Simulation summary

Calculations on chalcopyrite MgGeP₂ with derived from HSE06, and from the study of doping limits (r²SCAN, against HSE06's band edges) yield a doping-limit window width of 1.53 eV.
Calculations on InMg₂AgS₄ [Pmn2₁] with derived from HSE06, and from the study of doping limits (r²SCAN, against HSE06's band edges) yield a doping-limit window width of 1.28 eV.